Calculated properties

antifluorite Na2Te / HSE06 / unit cell volume (Z = 4): 385.7 Å³
HgNi3O4 (P-3m1) / r2SCANh / cell volume (Z = 1): 85.60 Å³